{"compound": "BaCrS2", "space_group": "P4/nmm", "method": "HSE12s", "magnetic moment [μB/atom]": 1.00}
{"compound": "K13Cu15Te14", "space_group": "P1", "method": "HSE06+D3", "magnetic moment [μB/atom]": 0.00}